La4Mg3Al (R-3m) | r²SCAN | E_above_hull 17 meV per atom | E_coh 3.25 eV/atom | N(EF) 1.09 per eV per atom | bare Sommerfeld coefficient 20.56 mJ/(mol K²) | D_calc 4.48 g/cm^3
InS (Pnnm) | r²SCAN | constant-volume heat capacity at 50 K 16.2 J/(mol K) | constant-volume heat capacity at 100 K 30.0 J/(mol K) | constant-volume heat capacity at 200 K 42.4 J/(mol K) | constant-volume heat capacity at 298 K 46.2 J/(mol K) | constant-volume heat capacity at 600 K 49.0 J/(mol K) | constant-volume heat capacity at 1000 K 49.6 J/(mol K) [observed: heat capacity = 49.5 J/(mol K)]
BaSrSn4 (F-43m) | r²SCAN | E_above_hull 134 meV per atom | E_coh 3.33 eV/atom | N(EF) 0.08 per eV per atom | bare Sommerfeld coefficient 1.20 mJ/(mol K²) | D_calc 6.09 g/cm^3 | formation energy E_f calculated with spin–orbit coupling (SOC) -0.515 eV/atom
La6P2TeS3 (C2/m) | r²SCAN+rVV10 | E_above_hull 35 meV per atom | E_coh 5.85 eV/atom | N(EF) 0.40 per eV per atom | bare Sommerfeld coefficient 11.4 mJ/(mol K²) | D_calc 5.65 g/cm^3 | formation energy E_f calculated with spin–orbit coupling (SOC) -2.162 eV/atom
LaRu12 (I4/mmm) | PBEsol+DMFT | electronic specific heat coefficient 48.24 mJ/(mol K²)
YSc2Zn9 (R-3m) | r²SCAN | E_above_hull 0.0 meV per atom | E_coh 2.50 eV/atom | N(EF) 0.56 per eV per atom | bare Sommerfeld coefficient 15.8 mJ/(mol K²) | D_calc 6.42 g/cm^3
Ba3Al2Si4 (C2/m) | r²SCAN | E_above_hull 18 meV per atom | E_coh 4.00 eV/atom | N(EF) 0.05 per eV per atom | bare Sommerfeld coefficient 1.17 mJ/(mol K²) | D_calc 4.08 g/cm^3
Ca3MnAl3Si2 (P-62m) | r²SCAN | E_above_hull 66 meV per atom | E_coh 3.69 eV/atom | N(EF) 0.28 per eV per atom | bare Sommerfeld coefficient 6.03 mJ/(mol K²) | D_calc 2.81 g/cm^3
BaMgAu4Zn2 (R-3m) | r²SCAN | E_above_hull 110 meV per atom | E_coh 3.02 eV/atom | N(EF) 0.35 per eV per atom | bare Sommerfeld coefficient 6.64 mJ/(mol K²) | D_calc 10.65 g/cm^3 | formation energy E_f calculated with spin–orbit coupling (SOC) -0.477 eV/atom
Ta2Cr (I4/mmm), (001) surface, 4.8 Å film | PBEsol+DMFT | electronic specific heat coefficient 6.792 mJ/(mol K²)
PtPdAl2 (Fm-3m) | GGA-PBEsol | frequency of the lowest Γ-point optical mode (negative values denote imaginary frequencies) 104.5 cm⁻¹ | orientation-averaged linear thermal expansion coefficient αL(300 K) 13.27 ppm/°C | macroscopic Grüneisen parameter at 300 K 2.733 | molar heat capacity at constant pressure and 300 K 96.48 J/(mol K) | 298.15 K entropy 139.12 J/(mol K)
TiSnPt2S8 (P2/m) | PBEsol+DMFT | electronic specific heat coefficient 3.95 mJ/(mol K²)
Ti6TaIr5 (Cmmm) | r²SCAN | E_above_hull 26 meV per atom | E_coh 6.80 eV/atom | N(EF) 0.47 per eV per atom | bare Sommerfeld coefficient 13.4 mJ/(mol K²) | D_calc 13.09 g/cm^3 | formation energy E_f calculated with spin–orbit coupling (SOC) -0.823 eV/atom
Cu3Si (Pm-3m) | r²SCAN | constant-volume heat capacity at 50 K 22.0 J/(mol K) | constant-volume heat capacity at 100 K 58.0 J/(mol K) | constant-volume heat capacity at 200 K 85.2 J/(mol K) | constant-volume heat capacity at 298 K 92.8 J/(mol K) | constant-volume heat capacity at 600 K 98.0 J/(mol K) | constant-volume heat capacity at 1000 K 99.2 J/(mol K)
Sc4Pd2Zn5 (P2/m) | r²SCAN | E_above_hull 111 meV per atom | E_coh 3.36 eV/atom | N(EF) 0.58 per eV per atom | bare Sommerfeld coefficient 15.0 mJ/(mol K²) | D_calc 6.05 g/cm^3
Ni2PtSi4 (R-3m) | r²SCAN | S_vib(50 K) 14.7 J/(mol K) | S_vib(100 K) 48.3 J/(mol K) | S_vib(200 K) 120.4 J/(mol K) | S_vib(298 K) 177.8 J/(mol K) | S_vib(600 K) 291.2 J/(mol K) | S_vib(1000 K) 378.0 J/(mol K)